PET-OMat-S (machine-learned potential) predicts that TaPd₉Ga₂ (No. 139) (I4/mmm atomic arrangement with 56% mixed pairs) has an E − E(P4/mmm ordering) of 10.27 meV/atom.